First-principles data

| Crystal | Space group | Theory | Remark | Result |
|---|---|---|---|---|
| ZnGa2S4 | P-42m | an optimally tuned hybrid (PBE-based, with a spin-orbit correction) | - | calculated Eg,dir − Eg,fund (OT hybrid functional) 0.00 eV |
| SmHfZr4GeNbO16 | P1 | an optimally tuned hybrid (PBE-based) | 4f levels left out | calculated Eg,dir − Eg,fund (OT hybrid functional) 0.10 eV; tuned short-range exact-exchange admixture 24.6 %; spread of the Wannier function used for tuning 1.10 Å² |